DFT results

At the r²SCAN level, Ba2SrHf2O7 [I4/mmm] shows an electric field gradient Vzz at Ba of -6.63 ×10²¹ V/m², an electric field gradient asymmetry η at the barium nucleus of 0.00, a magnitude of CQ(Ba) of 37.8 MHz, a highest Ba NQR frequency of 18.9 MHz, an electric field gradient Vzz at Sr of 0.56 ×10²¹ V/m² and an electric field gradient asymmetry η at the strontium nucleus of 0.00.

According to r²SCAN, Zr6RuN4 [Cmcm] has an electric field gradient Vzz at Ru of -11.0 ×10²¹ V/m², an electric field gradient asymmetry η at the ruthenium nucleus of 0.70, a magnitude of CQ(Ru) of 122 MHz and a highest Ru NQR frequency of 34.0 MHz.

According to r2SCAN+rVV10, Zn2PaI8 [C2/m] has an electric field gradient Vzz at Zn of 0.45 ×10²¹ V/m², an electric field gradient asymmetry η at the zinc nucleus of 0.73, a magnitude of CQ(Zn) of 1.33 MHz and a highest Zn NQR frequency of 0.369 MHz.

At the r²SCAN level, Ba2AgAu4Ga3 [P-4m2] shows an electric field gradient Vzz at Ba of -2.28 ×10²¹ V/m², an electric field gradient asymmetry η at the barium nucleus of 0.36, a magnitude of CQ(Ba) of 13.0 MHz, a highest Ba NQR frequency of 6.63 MHz, an electric field gradient Vzz at Ag of 5.62 ×10²¹ V/m² and an electric field gradient asymmetry η at the silver nucleus of 0.00.